First-principles data

| crystal | symmetry | system | method | highest phonon energy ħω_max [meV] |
|---|---|---|---|---|
| wurtzite CdTe | - | positive charge carriers (holes) | PBEsol on HSE06 bands + SOC | 21 |
| CaAuAl | Pnma | - | r2SCAN meta-GGA | 35 |